DFT results

r²SCAN+rVV10 run on LaMg (100) on top of tetragonal GeO2 (100) (remark: this method failed a lab check: work of separation) finished: work of separation = 3.73 J/m²
GFN1-xTB (tight binding) run on Pb5ZnSe3Te3 (space group P3m1, #156) finished: volume = 27.3 Å³/atom
r2SCAN meta-GGA run on potassium pentafluoroantimonate(III) (space group Cmcm, #63) (remark: has imaginary modes) finished: highest polar longitudinal frequency = 571 cm-1
AM05+U run on LaMn2Sb2 (space group P-3m1, #164) finished: volume = 24.7 Å³/atom
r2SCAN meta-GGA run on Li3Ba2NbN4 (space group C2/c) finished: electronic permittivity = 5.52, ionic permittivity = 12.7, refractive index = 2.35, birefringence = 0.047, reflectance below the gap = 0.162, electronic polarisability = 22.1 Å³ per formula unit
r2SCAN meta-GGA run on YMnAlS4 (space group Imma, #74), absolute temperature 300 K finished: cubic forces at classical thermal displacements percent of harmonic = 20, four phonon percent of heat carrying phonons scattering = 11, tunnelling percent of conductivity = 8
DFT (PBEsol) run on ordered ScP0.25Sb0.75 (space group Cmmm, #65) finished: volume = 22.8 Å³/atom
r2SCAN meta-GGA run on Sr4Ga3Sn (space group Pmm2, #25) finished: magnetic moment = 0.07 μB/atom